Simulation summary

formula & space group & functional & result \\
\hline
monoclinic Ag$_4$Ni$_2$(TeO$_6$)(TeO$_3$) & Cm & r2SCAN+U & unit cell volume 469.9 Å³; number of atoms in the cell 34 \\
CsInSe2 & C2/c & LDA & unit cell volume 550.0 Å³; number of formula units Z 4 \\
CaNpBr6 & C2/m & r2SCAN+rVV10 & unit cell volume 544.3 Å³; number of atoms in the cell 16; volume per atom 34.02 Å³ \\
orthorhombic GaAlPAs & Pmm2 & LDA & unit cell volume 255.3 Å³; number of formula units Z 3 \\
perovskite potassium nickel trifluoride & - & vdW-DF2 & unit cell volume (Z = 1) 69.20 Å³ \\
cubic Zr-Co-Cu compound Zr$_2$CoCu & Fm$\bar{3}$m & r²SCAN & unit cell volume (Z = 4) 271.5 Å³ \\
orthorhombic magnesium hafnium nitride MgHf$_2$N$_3$ & Immm & r²SCAN & unit cell volume (Z = 2) 134.4 Å³ \\
orthorhombic Ag$_3$ClI$_2$ & Imm2 & SCAN+rVV10 & unit cell volume 373.1 Å³; number of formula units Z 2 \\